Task: estimate the DFT (r2SCAN) result for YSnGe (Cmcm).
Answer: CIELAB lightness L* 76, a* value 2, color parameter b* 3 and chroma C* 3

Task: estimate the DFT (r2SCAN) result for HfTi4Ir5 (P4/mmm).
Answer: CIELAB lightness L* 79, a* value -2, color parameter b* 1 and chroma C* 2